Calculated properties

r²SCAN+U shifted to the HSE06 gap predicts that AcMnTeO6 [Cc] has a refractive index at long wavelengths of 1.91, an electronic permittivity of 3.66, a refractive index at 589 nm of 1.96, a birefringence at long wavelengths of 0.095, a birefringence at 589 nm of 0.116 and a Abbe number of 23. DFT-r2SCAN gives the hafnium oxide/Ti3Tl interface (remark: a learned potential made the glass) a work function of the parted electrode of 3.51 eV and a unrelaxed work of separation of 2.75 J/m². r²SCAN+SOC gives Ba5Bi2O2 [C2/m] (remark: The undoped crystal's own electrons and holes change the coefficient by 10 μV/K or more up to 10¹⁹ per cm³ at 900 K, and the second set's often at heavier doping and lower temperature too. Those values hang on the gap, and on giving electrons and holes the same relaxation time. r2SCAN usually makes a gap too narrow. HSE06 gives these bands a gap of 1.11 eV) a undoped Seebeck coefficient with scattering by density of states (600 K) of -462 μV/K and a undoped Seebeck coefficient with scattering by density of states (900 K) of -382 μV/K. r²SCAN+U predicts that CaCo2(PO4)2 [C2/c] has a shear modulus of 30.5 GPa, a Young's modulus of 82.3 GPa, a Poisson ratio of 0.35, a density of 3.66 g/cm³, a hydrostatic bulk modulus of 88.3 GPa and a universal anisotropy index of 2.0. DFT-r2SCAN gives CuTi4S8 [F-43m] a superconducting gap of 0.23 meV, a gap spread of 110 %, a London penetration depth of 120 nm, a coherence length of 160 nm, a Sommerfeld coefficient with phonon enhancement of 20 mJ/(K² mol of formula units) and a states of both spins at Fermi level of 0.44 per eV per atom. r²SCAN+rVV10 gives Y2Ti2O5S2 (yttrium titanium oxysulfide) [I4/mmm] a volume of 14.7 Å³ per atom. r²SCAN+rVV10 gives Ba2BiS3 [Immm] an interband ε2 (3 eV) of 2.7 and an interband ε2 (5 eV) of 6.5. DFT-PBEsol predicts that the (10-10) surface of Mn3Ni [P63/mmc] (8.5 Å film) has a surface energy of 3.10 J/m². DFT-PBEsol gives Cs6H4IBr [C2/m] a volume of 37.1 Å³ per atom. DFT-r2SCAN gives Ga-jadeite (NaGaSi2O6) an isochoric specific heat at 298 K of 0.675 J/(g K). r²SCAN+rVV10 gives ZnSn3Sb4 [R3m] a sunlight absorbed by an opaque piece of 59 %, a daylight through a 10 nm film of 32 %, a width of hyperbolic range of 0.00 eV and a mean interband ε2 from 800 to 2500 nm of 7.8. DFT-r2SCAN gives CaYO(BO3) [Pnma] an elastic constant (C44) of 37.6 GPa, an elastic constant (C55) of 86.4 GPa and an elastic constant (C66) of 35.5 GPa. DFT-r2SCAN predicts that the (11-20) surface of YMn2Si [R3m] (5.8 Å film) (remark: doubtful) has a net moment of 0.76 μB per atom. DFT-PBEsol gives moganite (SiO2) [C2/c] (-1.6% biaxial strain in the (010) plane) a calculated band gap of 5.76 eV. As measured, unstrained SiO2 (quartz, P3121) has a band gap of 9.0 eV (approximate). HISS+SOC gives GaSBr [Pmn21] (remark: doubtful) a hole mass (harmonic mean over directions) of 0.812 m_e. DFT-r2SCAN predicts that the (100) surface of Sr3Al2F12 [Ia-3d] has a surface energy of 0.45 J/m².